DFT results

Q: What does r²SCAN+D3(BJ)-ATM give for the Zr-Nb-W-Pd compound ZrNbWPd [Immm, orthorhombic]?
A: The cell volume V is 275.2 Å³ and the number of formula units Z is 4.

Q: What does DFT-PBEsol give for Al5NPSb3 [Cm]?
A: The unit cell volume (20 atoms) is 443.8 Å³.

Task: estimate the MEAM (force field) result for the Mn-Co compound Mn₃Co [P6₃/mmc, hexagonal].
Answer: unit cell volume (Z = 2) 94.90 Å³

Task: estimate the r²SCAN+rVV10 result for In₂SiF₆ [Fm-3m, cubic].
Answer: volume of the unit cell (36 atoms) 580.3 Å³ and volume per atom 16.12 Å³

Q: What does DFT-PBE give for Ge₂BiSb₃Se₈ [C222, orthorhombic]?
A: The conventional cell volume (Z = 2) is 760.9 Å³ and the volume per atom is 27.17 Å³.

Task: estimate the DFT (r2SCAN) result for copper palladium hydride (Cu₂PdH₂) [I4/mmm, tetragonal].
Answer: volume of the unit cell 88.22 Å³ and number of formula units Z 2

Task: estimate the DFT (LDA) result for lanthanum nickel arsenide (LaNi₂As₂) [I4/mmm, tetragonal].
Answer: unit-cell volume 163.8 Å³ and number of formula units Z 2

Task: estimate the HSE06+D3(BJ) result for titanium disulphide [Cm, monoclinic].
Answer: conventional cell volume (6 atoms) 108.3 Å³

Task: estimate the MACE-MPA-0 (machine-learned potential) result for Co2Pt2CuAl [P4mm].
Answer: conventional cell volume 78.47 Å³ and number of formula units Z 1

Task: estimate the PET-OMAD-S+D3(BJ) (machine-learned potential) result for ordered BiTe₀.₅Se₀.₅ [P3m1, trigonal].
Answer: cell volume (12 atoms) 353.4 Å³ and volume per atom 29.45 Å³

Q: What does DFT (r2SCAN) give for ordered Ba₃.₇₅Ca₀.₂₅OF₆ [Cm, monoclinic]?
A: The unit cell volume (88 atoms) is 1850 Å³.

Task: estimate the rMS-RPBEl result for platinum nickel silicide (PtNiSi) [P4/nmm, tetragonal].
Answer: unit cell volume (Z = 2) 75.48 Å³ and volume per atom 12.58 Å³

Q: What does hybrid DFT (HSE06) give for manganese chromium telluride (MnCr₂Te₄) [P-1, triclinic]?
A: The unit-cell volume (Z = 1) is 181.1 Å³.

Q: What does r²SCAN+rVV10 give for hafnium tin oxide (Hf₂SnO₆) [P-3m1, trigonal]?
A: The unit-cell volume (Z = 1) is 109.7 Å³.

Q: What does MACE-MPA-0 (machine-learned potential) give for the W-Ni compound WNi₃ [P2₁/m, monoclinic]?
A: The cell volume V (Z = 4) is 192.2 Å³ and the volume per atom is 12.01 Å³.

Task: estimate the r²SCAN+U result for CrO(OH) [Pmn21].
Answer: cell volume (Z = 2) 62.56 Å³